DFT results

We ran r²SCAN + SOC on hexagonal cupric selenide (remark: The undoped crystal's own electrons and holes change the coefficient by 10 μV/K or more up to 10²¹ per cm³ at 300 K, up to 10²¹ at 600 K and up to 10²¹ at 900 K, and the second set's often at heavier doping and lower temperature too. Those values hang on the overlap, and on giving electrons and holes the same relaxation time. r2SCAN can close a real gap) and found that its intrinsic carrier density at 300 K is 5.8e+21 cm^-3, its intrinsic carrier density at 600 K is 5.8e+21 cm^-3 and its intrinsic carrier density at 900 K is 5.8e+21 cm^-3.
We ran r²SCAN with HSE06 band edges on a V_Sr center in hexagonal SrHfSi3O9 (space group P-6c2, #188) (remark: further charges may be stable) and found that its PL FWHM (300 K, electron capture, initial charge -1) is 0.86 eV.
We ran r²SCAN+rVV10 on Fm-3m LiF(100) on P42/mnm MgH2(110) and found that its work of separation is 0.442 J/m^2, its shortest film–substrate distance is 1.81 Å and its dipole potential step across the interface is -2.03 eV.
We ran r2SCAN on the (010) surface of Mg5Se4S (space group Immm) (ending in Mg5Se4S over Mg5Se4S) and found that its depth of empty surface states below the conduction band minimum is 0.12 eV and its half the trace of the surface stress tensor (tensile positive) is 1.5 N/m.
When orthorhombic BaPbPdF6 (space group Aea2, #41) is calculated with r2SCAN, the mean Bader atomic volume of barium is 23.7 Å^3, the mean Bader atomic volume of lead is 21.3 Å^3, the mean Bader atomic volume of palladium is 18.4 Å^3 and the mean Bader atomic volume of fluorine is 15.0 Å^3.
We ran HSE06 on rhombohedral Zr3TiSn4O12 (space group R3m, #160) (remark: without LO-TO splitting) and found that its maximum zone-center phonon frequency (no LO-TO splitting) is 766 cm-1.
When a V_Te center in orthorhombic CsHoCdTe3 (space group Cmcm, #63) (8f site at (0, 0.38, 0.54), most favorable growth conditions for the defect) is calculated with r²SCAN+rVV10 with HSE06 band edges (remark: further charges may be stable), the ΔH_f (E_F = E_VBM + E_g/2) is 1.42 eV.
We ran r2SCAN on tetragonal CaRhZnGa2 (space group I-4m2, #119) and found that its average Bader charge of Ca is 1.41 e, its average Bader charge of Rh is -0.90 e, its average Bader charge of Zn is -0.02 e and its average Bader charge of Ga is -0.25 e.
We ran r²SCAN+U shifted to the HSE06 gap on GdCrSO6 (space group P-31c) and found that its n_∞ is 1.97, its optical dielectric constant is 3.88, its real part of the complex refractive index at 589 nm is 2.00, its static electronic birefringence is 0.076, its birefringence (λ = 589 nm) is 0.084 and its V-number is 41.
We ran r²SCAN + SOC on n-type conduction in trigonal SrZn2N2 (space group P-3m1, #164) and found that its Seebeck coefficient (1e+18 cm⁻³ doping, 600 K) is -332 μV/K, its Seebeck coefficient (1e+19 cm⁻³ doping, 600 K) is -155 μV/K and its Seebeck coefficient (1e+20 cm⁻³ doping, 600 K) is -51 μV/K.
When cubic Ba2MnZrO6 (space group Fm-3m, #225) is calculated with r²SCAN+U, the square root of the per-axis mean-square displacement (MSD) of Ba at 298 K is 0.068 Å, the square root of the per-axis mean-square displacement (MSD) of Mn at 298 K is 0.051 Å, the square root of the per-axis mean-square displacement (MSD) of Zr at 298 K is 0.054 Å and the square root of the per-axis mean-square displacement (MSD) of O at 298 K is 0.074 Å.
When tetragonal Zr2Pd2Bi (space group P4/mbm, #127) is calculated with r2SCAN, the volume-normalised absorption cross-section of a small spherical particle in water over 400–700 nm is 12 μm²/μm³ and the volume-normalised absorption cross-section of a small spherical particle in water over 700–1350 nm is 4.1 μm²/μm³.
When tetragonal Cu4Zn3 (space group I4/mmm, #139) is calculated with MACE-MPA-0 (machine-learned potential), the formation enthalpy is -0.1 eV/atom.
We ran optB86b-vdW on rhombohedral Pt2Au3 (space group R-3m, #166) and found that its density of electronic states g(E) within roughly 0.2 eV on either side of the Fermi level is 0.463 states/eV per atom.
We ran r²SCAN+U on h-LuFeO3 (space group P63cm, #185) and found that its electron density-of-states effective mass is 17 m_0, its conduction-band effective DOS at 300 K is 1.8e+21 cm^-3, its splitting between the lowest CB and the next like-spin CB is 0.00 eV, its hole effective mass is 3.4 m_0, its m_dh* is 7.4 m_0 and its effective DOS N_v (T = 300 K) is 5.1e+20 cm^-3.
When the fcc Pt(110)/fluorite-type PtIn2(110) interface, fit 2 is calculated with r²SCAN+rVV10, the work of separation is 3.28 J/m^2, the shortest film–substrate distance is 2.60 Å and the junction contact potential is 0.974 eV.
When CuB4O7 (space group Cmcm) is calculated with r²SCAN+U, the volume per atom is 7 Å^3/atom.
We ran r²SCAN+rVV10 on Tl3Ca2USe6 (space group C2/m) and found that its ΔE to next VB (same spin) is 0.13 eV.
We ran strained cells' stresses (r²SCAN+U+rVV10) on cubic Cs2CuSbCl6 (space group Fm-3m, #225) (temperature: 300, bands: hse06, carriers: electrons, doping: 19) and found that its longitudinal modulus M passed to AMSET is 54 GPa.
We ran r2SCAN on monoclinic Al2Se3S2 (space group Cm, #8) (-1% strain applied along the [010] axis) and found that its electron effective mass m* is 0.65 m_0.
When hexagonal Np(BF4)3 (space group P63/m, #176) is calculated with r²SCAN shifted to the HSE06 gap, the n_∞ is 1.39, the optical dielectric constant is 1.95, the real part of the complex refractive index at 589 nm is 1.40, the static electronic birefringence is 0.003, the birefringence (λ = 589 nm) is 0.003 and the V-number is 99.
We ran r2SCAN on rhombohedral AlAgF6 (space group R-3, #148) (-2% strain applied along the [0001] axis) and found that its volume per atom is 12 Å^3/atom.
We ran r2SCAN on rhombohedral Hf3N (space group R-3m, #166) and found that its magnetization M is 0.0 μB/atom.
When monoclinic MnPaI6 (space group C2/m, #12) is calculated with HSE06, the magnitude of the largest Mn magnetic moment within atomic spheres is 4.62 μB and the magnitude of the largest Pa magnetic moment within atomic spheres is 1.02 μB.